First-principles data

According to r²SCAN, monoclinic TiW4 [C2/m, #12] (remark: the magnetic order is undecided) has a net moment per formula unit of 0.00 μB.
At the r²SCAN level, Y3Au2Si3 [Cmcm] shows a net moment per formula unit of 1.09 μB.
According to PBE0, rhombohedral LuZn2Hf2F15 [R3c, #161] has a net moment per formula unit of 0.00 μB.
According to r2SCANh, tetragonal MgCN2 [I-42d, #122] has a net moment per formula unit of 0.00 μB.
According to r²SCAN, tetragonal BeO [P42/mnm, #136] has a net moment per formula unit of 0.00 μB.
According to r2SCAN+U, trigonal K2Ni2F9 [P3m1, #156] has a net moment per formula unit of 3.00 μB.
According to BLYP, beta-Co2As2O7 [C2/m] (remark: other calculations of this phase find no net moment) has a net moment per formula unit of 6.00 μB.
According to DFT-LDA, L12 CrPd3 [Pm-3m] (remark: not the ground state) has a net moment per formula unit of 2.52 μB.
At the GGA-PBEsol level, orthorhombic MoNbCrN3 [Imm2, #44] (remark: another spin order may be lower) shows a net moment per formula unit of 2.67 μB.
At the r²SCAN level, cubic CaCl2 [Pa-3, #205] shows a net moment per formula unit of 0.00 μB.
According to r2SCANh, triclinic Ca2(SeO3)(SeO4) [P-1, #2] has a net moment per formula unit of 0.00 μB.
At the r2SCAN+rVV10 level, K2NiF4-type Sr2HfO4 shows a net moment per formula unit of 0.00 μB.